Crystal; Symmetry; System; Functional; Result; expt.
La2Ir; P42/mnm; -; r²SCAN; "E_hull 6 meV/atom; cohesion energy 5.67 eV per atom; DOS at the Fermi level 0.76 per eV per atom; γ_band 5.40 mJ/(mol K²); density 7.70 g/cm3; formation energy per atom including spin-orbit coupling -0.652 eV per atom"; -
orthorhombic Zr3Nb3Ir2; Pmm2; [100], [001] shear strain component = +2.25%; PBEsol+DMFT; electronic specific heat coefficient C_el/T 14.344 mJ/(mol K²); -
rhombohedral Ni3Ge2; R-3m; -; PBEsol+DMFT; electronic specific heat coefficient C_el/T 8.735 mJ/(mol K²); -
orthorhombic CrB; -; [001], [010] shear strain component = +4.5%; PBEsol+DMFT; electronic specific heat coefficient C_el/T 4.088 mJ/(mol K²); -
tetragonal YRhAu2; P4/mmm; -; r²SCAN; "E_hull 0.0 meV/atom; cohesion energy 4.82 eV per atom; DOS at the Fermi level 0.14 per eV per atom; γ_band 1.32 mJ/(mol K²); density 13.43 g/cm3; formation energy per atom including spin-orbit coupling -0.732 eV per atom"; -
ilmenite-type MgGeO3; R-3; element: O; harmonic phonons in HSE06 (as a correction to r2SCAN's); "HSE06 ratio of the top to the bottom of the first phonon gap (1 if gapless) 1; E_ZPE from HSE06 phonons 79.9 meV/atom; vibrational entropy at 298 K (HSE06) 69.0 J/(mol K); isochoric phonon heat capacity at 298 K (harmonic, HSE06 hybrid functional) 87.0 J/(mol K); centroid of the O partial phonon DOS (HSE06) 509 1/cm; average force constant of oxygen (HSE06) 269 N/m"; MgGeO3 (phase not stated): standard entropy 70.5 J/(mol K) (298 K)
orthorhombic Ca6Mg5Ag; Cmmm; -; r²SCAN; "E_hull 45 meV/atom; cohesion energy 2.09 eV per atom; DOS at the Fermi level 0.70 per eV per atom; γ_band 19.8 mJ/(mol K²); density 2.15 g/cm3"; -
cubic ScRh2Sn; Fm-3m; -; r²SCAN; "E_hull 20 meV/atom; cohesion energy 5.46 eV per atom; DOS at the Fermi level 0.49 per eV per atom; γ_band 4.64 mJ/(mol K²); density 9.33 g/cm3; formation energy per atom including spin-orbit coupling -0.917 eV per atom"; -
(10-10)-oriented trigonal Y3Co2 surface; P-3m1; 11.9 Å thick layer; PBEsol+DMFT; electronic specific heat coefficient C_el/T 11.150 mJ/(mol K²); -
hexagonal LaCuZn4; P-6m2; -; r²SCAN; "E_hull 0.0 meV/atom; cohesion energy 2.62 eV per atom; DOS at the Fermi level 0.41 per eV per atom; γ_band 5.82 mJ/(mol K²); density 7.41 g/cm3"; -
orthorhombic Ho2SiO4S; Pbcm; -; r²SCAN; "C_V,m at 50 K 27.2 J/(mol K); C_V,m at 100 K 68.8 J/(mol K); C_V,m at 200 K 120.8 J/(mol K); C_V,m at 298 K 148.0 J/(mol K); C_V,m at 600 K 181.6 J/(mol K); C_V,m at 1000 K 192.0 J/(mol K)"; -
tetragonal TiCrMn2; P4/mmm; -; r²SCAN; "cohesion energy 3.73 eV per atom; DOS at the Fermi level 0.65 per eV per atom; γ_band 6.12 mJ/(mol K²); density 6.09 g/cm3"; -